niobium tin carbide MAX phase (P63/mmc) by r²SCAN -> unit cell volume 127.4 Å³, number of atoms in the cell 8
RbCsY2Se4 (P-6m2) by PBEsol -> conventional cell volume 243.1 Å³, number of atoms in the cell 8